r²SCAN run on BeAl2SiN4 (Pc), (010) surface finished: surface ionization energy = 5.8 eV
r²SCAN run on PaRa3O6 (R-3, no. 148) finished: field gradient Vzz (Ra) = -11.9 ×10²¹ V/m², field gradient's asymmetry (Ra) = 0.96
HSE06 + SOC run on Y2SrGeN4 (Cmcm, no. 63), electrons finished: Seebeck coefficient at 600 K (doping 1e+18 per cm³) = -496 μV/K, Seebeck coefficient at 600 K (doping 1e+19 per cm³) = -301 μV/K, Seebeck coefficient at 600 K (doping 1e+20 per cm³) = -130 μV/K
r²SCAN run on MoPdBaO6 (P312, no. 149), evaluated at temperature T = 600 K finished: cubic forces at classical thermal displacements percent of harmonic = 23, four phonon percent of heat carrying phonons scattering = 16, tunnelling percent of conductivity = 25
r²SCAN with HSE06 band edges run on Zn2OS (I-42d), V on Zn's site finished: zero phonon line (electron capture at charge +2) = 1.67 eV, relaxation energy (electron capture at charge +2) = 0.66 eV, mean phonon energy (electron capture at charge +2) = 66 meV, lower bound on the Huang Rhys factor (electron capture at charge +2) = 10.1, classical barrier to nonradiative capture (electron capture at charge +2) = 0.38 eV, emission peak if radiative (electron capture at charge +2) = 1.01 eV
TM run on yttrium hexaboride (YB6) (Pm-3m, no. 221), Sn at the Y position, 1 in every 8 substituted finished: density of states within about 0.4 eV of the Fermi level = 0.128 states/eV per atom
PBEsol+D3(BJ) run on LaO2 (C2/m, no. 12) finished: computed smallest direct gap = 3.549 eV
r²SCAN+rVV10 run on melt-quenched amorphous Ge0.09Se0.81S0.1 (remark: a learned potential made the glass) finished: harmonic heat capacity (500 K) = 0.331 J/(g K), harmonic heat capacity (600 K) = 0.333 J/(g K)
HSE06, with r²SCAN's spin-orbit correction run on CaGeTe2 (R-3m, no. 166), wavelength: 940, thickness: 800, diameter: 10, bias: 2.8, gap: HSE06, bands: hse06 finished: computed band gap in the photodiode = 1.86 eV
r²SCAN run on In6Sb2SeS3 (Amm2) finished: mean distance from S to its 6 nearest neighbours = 2.896 Å
r²SCAN run on Ni4PdSe8 (C2/m) finished: plasma frequency = 2.94 eV, rms Fermi velocity = 3.53 ×10⁵ m/s, resistivity times mean free path = 21.9 ×10⁻¹⁶ Ω m², lowest plasma frequency = 2.70 eV, highest plasma frequency = 3.16 eV, resistivity times mean free path along best axis = 19.0 ×10⁻¹⁶ Ω m²
r²SCAN+rVV10 run on In4CdP4S (R3m, no. 160), evaluated at temperature T = 300 K finished: frequency below which heat is carried in 100 nm grains (50%) = 66 cm-1, frequency below which heat is carried in 100 nm grains (90%) = 122 cm-1
optPBE-vdW run on carbonyl sulphide (COS) (R3m, no. 160), pressurized to 4 GPa finished: volume = 17 Å³ per atom
r²SCAN run on Ru2Mg4LiH13 (P6_3/mmc, no. 194), 99Ru Mössbauer spectrum finished: isomer shift against Ru metal (Ru) = -0.10 mm/s, quadrupole coupling (Ru) = 0.01 mm/s, field gradient Vzz (Ru) = 0.152 ×10²¹ V/m², field gradient's asymmetry (Ru) = 0.00
HSE run on Na3PuSb2Se6 (C2/m) finished: computed least direct gap = 2.13 eV
HSE run on CuIr2Ta (I4/mmm, no. 139), (001) biaxial strain, ε = +1.6% finished: volume = 15 Å³ per atom